DFT results

Tl2MoO6 in P2/c; r2SCAN meta-GGA; magnetic moment: 0.00 μB/formula unit
AlSeCl7 in P1; r2SCAN+rVV10; net magnetic moment: 0.00 μB per formula unit
double perovskite lanthanum nickel manganese oxide in P21/c; r2SCAN+U; total magnetic moment: 5.0 μB/formula unit
monoclinic chromium zinc phosphide (CrZn3P4) in P21/c; r2SCAN+rVV10 (remark: the magnetic order is undecided); total spin moment: 2.95 μB/formula unit